First-principles data

Crystal & Space group & Functional & Result \\
\hline
ordered Ta$_{0.5}$Nb$_{0.5}$C & Imm2 & PBEsol & cell volume V (8 atoms) 90.51 Å³ \\
lead mercury sulfide (PbHgS$_2$) & R$\bar{3}$m & rSCAN & cell volume V (hexagonal axes, Z = 3) 284.3 Å³ \\
Ba-Pd-Sn compound BaPdSn & P2$_1$/c & r2SCAN & cell volume V (12 atoms) 351.4 Å³; volume per atom 29.28 Å³ \\
Ta-V-Rh compound TaVRh$_2$ & P4/mmm & AM05 & cell volume V (4 atoms) 57.31 Å³; volume per atom 14.33 Å³ \\
yttrium scandium nitride (YScN$_2$) & P4/mmm & RPBE & cell volume V (4 atoms) 54.07 Å³; volume per atom 13.52 Å³ \\
strontium calcium hafnium nitride (SrCaHf$_2$N$_4$) & P4mm & PBEsol & cell volume V 127.4 Å³; number of formula units Z 1 \\
Ta-Os compound TaOs & Pmma & PBE & cell volume V 65.12 Å³; number of atoms in the cell 4 \\
h-BN & P63/mmc & rev-vdW-DF2 & cell volume V (Z = 2) 35.72 Å³ \\
copper cadmium oxide (Cu$_2$CdO$_4$) & I4$_1$/a & r2SCAN & cell volume V 298.5 Å³; number of atoms in the cell 28 \\
magnesium bromide & P$\bar{3}$m1 & r2SCAN+rVV10 & cell volume V (3 atoms) 79.47 Å³ \\
Sc-Ta-Co compound Sc$_2$TaCo$_3$ & P4/mmm & r2SCAN & cell volume V 91.26 Å³; number of formula units Z 1 \\
LuSnSbTe$_4$ & R3m & optPBE-vdW & cell volume V (hexagonal axes) 712.2 Å³; number of formula units Z 3; volume per atom 33.91 Å³ \\
zinc-blende beryllium selenide & - & PET-OMAD-S (machine-learned potential) & cell volume V 135.1 Å³; number of formula units Z 4 \\
niobium vanadium silicide (NbVSi$_2$) & Immm & PET-MAD-S 1.6 (machine-learned potential) & cell volume V (8 atoms) 115.3 Å³; volume per atom 14.41 Å³ \\
thorium germanide (Th$_2$Ge) & I4/mcm & r2SCAN & cell volume V 335.6 Å³; number of formula units Z 4; volume per atom 27.97 Å³ \\
yttrium tantalum germanide (YTaGe) & P4/nmm & r2SCAN & cell volume V 126.6 Å³; number of formula units Z 2; volume per atom 21.10 Å³ \\
SrSc2HfO6 & R3 & mBEEF & cell volume V (hexagonal axes) 391.6 Å³; number of atoms in the cell 30 \\
gadolinium molybdenum oxide (Gd$_2$Mo$_2$O$_7$) & C2/m & PBEsol & cell volume V (22 atoms) 341.7 Å³ \\
calcium indium phosphide (CaIn$_3$P$_3$) & P3m1 & r2SCAN & cell volume V (Z = 1) 175.9 Å³; volume per atom 25.13 Å³ \\
Ga4Te2SeS & P3m1 & optB88-vdW & cell volume V 222.8 Å³; number of formula units Z 1 \\
Na$_2$Ni$_3$SbO$_8$ & R$\bar{3}$m & CHGNet 0.3.0 (machine-learned potential) & cell volume V (hexagonal axes, 42 atoms) 495.1 Å³ \\
Ga$_7$P$_2$Bi$_2$Sb$_3$ & R3m & PBEsol & cell volume V (hexagonal axes, Z = 3) 1129 Å³ \\
bismuth cobalt tin oxide (Bi$_2$CoSnO$_6$) & P2$_1$/c & HSE06+D3 & cell volume V 516.8 Å³; number of formula units Z 4 \\
In-Sn-Bi compound In$_2$SnBi & P4mm & r2SCAN+rVV10 & cell volume V (Z = 1) 110.7 Å³ \\
Co$_2$Pd$_2$GeSi$_3$ & Pm & PBE & cell volume V (8 atoms) 110.5 Å³ \\
Nb$_2$AlC MAX phase & - & vdW-DF-cx & cell volume V 115.3 Å³; number of formula units Z 2 \\
Rb$_3$WO$_3$F$_3$ & R3 & CHGNet 0.3.0+D3(BJ) (machine-learned potential) & cell volume V (hexagonal axes, Z = 3) 579.3 Å³; volume per atom 19.31 Å³ \\
SnS2 & Fm-3m & MS1 & cell volume V (12 atoms) 267.2 Å³; volume per atom 22.26 Å³ \\
lithium ytterbium lutetium fluoride (Li$_2$YbLuF$_8$) & I$\bar{4}$ & PBEsol & cell volume V (Z = 2) 272.6 Å³; volume per atom 11.36 Å³ \\
barium zirconium titanium oxide (Ba$_2$ZrTiO$_6$) & P4mm & MACE-MPA-0 (machine-learned potential) & cell volume V 143.1 Å³; number of atoms in the cell 10; volume per atom 14.31 Å³ \\
SiSbTe3 & R-3 & r2SCAN+D3(BJ) & cell volume V (hexagonal axes) 971.0 Å³; number of formula units Z 6 \\
gold nickel sulfide (AuNiS$_2$) & P2/c & PET-OMat-S (machine-learned potential) & cell volume V 138.9 Å³; number of atoms in the cell 8 \\